Task: estimate the r2SCAN result for Y3IrO7 (P21/m).
Answer: bulk modulus B 151 GPa

Q: What does r2SCAN+U give for gamma-Ti3O5 (C2/c)?
A: The bulk modulus B is 190 GPa.